First-principles data

Formula & Symmetry & Case & Functional & Result \\
\hline
MgCoPdO3 (magnesium cobalt palladium oxide) & P21/m, no. 11 & - & r2SCAN+U & calculated band gap 0.00 eV \\
Cl3H9InN3 & P-1, no. 2 & - & r2SCAN+rVV10 & formation energy -0.76 eV per atom \\
Mg-Ir-Ga compound Mg2IrGa & P63/mmc, no. 194 & - & r²SCAN & volume 17.4 Å³ per atom \\
Hf2ZrSe2Te4 & P3m1 & -0.8% uniaxial strain along [11-20] & rVV10 & lowest optical phonon at the zone centre (negative if imaginary) 17.31 cm⁻¹ \\